r2SCAN+U predicts that orthorhombic CaCuPt2O6 (space group Cmmm) has a formation energy per atom of -1.33 eV per atom. DFT (r2SCAN) predicts that orthorhombic NiGaS2 (space group I2_12_12_1) has a mean Ni on-site force constant of 98 N/m, a mean Ga on-site force constant of 166 N/m and a mean S on-site force constant of 169 N/m.